{"compound": "CdS", "space_group": "P6₃mc", "method": "LDA", "unit cell volume (12 atoms) [Å³]": 284.9}
{"compound": "Hf₂S₂SnTe₆Zr", "space_group": "P2/m", "method": "rev-vdW-DF2", "unit cell volume (Z = 1) [Å³]": 354.2}